At the r²SCAN with spin–orbit coupling level, hole carriers in Zn2TaN3 in Cmc21, #36 shows a Seebeck coefficient at 600 K and a carrier concentration of 1e+18 cm⁻³ of 714 μV/K, a Seebeck coefficient at 600 K and a carrier concentration of 1e+19 cm⁻³ of 516 μV/K, a Seebeck coefficient at 600 K and a carrier concentration of 1e+20 cm⁻³ of 320 μV/K and a Seebeck coefficient at 600 K and a carrier concentration of 1e+21 cm⁻³ of 139 μV/K. According to r2SCAN, Rh2CuSb in Fm-3m, #225 has a Curie point temperature of 19 K, a mean-field critical temperature of 22 K, a paramagnetic Curie temperature θp of 22 K and a spin-wave bandwidth of 160 meV. At the r2SCAN level, PdAu6Zn2 in C2/m, #12 shows a bulk modulus of 143 GPa. According to PBEsol, Ti5CN4 in I4/mmm, #139 has a theoretical band-gap energy of 0.0 eV. According to r²SCAN+rVV10 with HSE06 band edges, Sb_Sn in Ag2BeSnSe4 in I-4, #82 has a spectral width of the emission at T = 300 K (h⁺ capture, initial q = 0) of 0.26 eV. According to r2SCAN, Li3Nb6O11 in P-3m1, #164 has a shear modulus of 65.9 GPa, a Young's modulus of elasticity of 168 GPa, a Poisson ratio of 0.27, a density ρ of 5.38 g/cm^3, a bulk modulus B of 119 GPa and a universal anisotropic index of 0.62. At the PBEsol level, Nb2CuSi2 in Immm, #71 shows a min. optical phonon freq. at Γ (imag. as negative) of 132.2 1/cm, a total EPC strength λ of 0.354 and an electronic mean free path ℓ at 300 K of 6.280 nm. At the r²SCAN+rVV10 level, hexagonal Ti2AlC(0001) grown on scheelite-type SrZnF4(101) shows a d_min (film–substrate) of 2.12 Å and an interfacial dipole shift of 1.47 eV. According to HSE06, Al_i diffusion in ZnSe (1+ charge state) has a ΔEm for 3D migration of 0.86 eV. At the r²SCAN with HSE06 band edges level, interstitial Sr in SrAl2O4 in P21 (in the growth that favours it most) (remark: further charges may be stable) shows a formation energy with the Fermi level at midgap of -1.02 eV. According to BEEF-vdW, Zr4S5Se2Te in P3m1, #156 (remark: doubtful: it includes the strain energy of another functional's geometry) has a formation energy per atom of -1.4 eV atom⁻¹. At the r2SCAN level, Mg3InGa2 in P4/mmm shows a shear modulus of 21.5 GPa, a Young's modulus of elasticity of 56.6 GPa, a Poisson ratio of 0.32, a density ρ of 4.54 g/cm^3, a bulk modulus B of 51.0 GPa and a universal anisotropic index of 0.18. According to r²SCAN+rVV10, amorphous TiPbOx (Ti:Pb = 85:15) (remark: a learned potential made the glass) has a cv (harmonic, 500 K) of 0.621 J/(g K) and a cv (harmonic, 600 K) of 0.643 J/(g K). At the r²SCAN+rVV10 level, ZrSeS/PtSeS bilayer shows a binding energy per unit area of 14.1 meV/Å^2, an interlayer distance d of 3.28 Å and a dipole-induced potential step at the interface of -0.0139 eV. According to r2SCAN, YSbO4 in P-1 has an ε∞ of 4.01, an ε0 − ε∞ of 9.85, a refr. index of 2.00, a birefringence Δn of 0.052, a below-gap reflectance of 0.112 and an electronic polarizability volume of 8.97 Å³ per formula unit. At the r2SCAN level, Ca2MgAg5 in I4/mmm shows an ε2^inter(3 eV) of 4.6 and an ε2^inter(5 eV) of 3.1.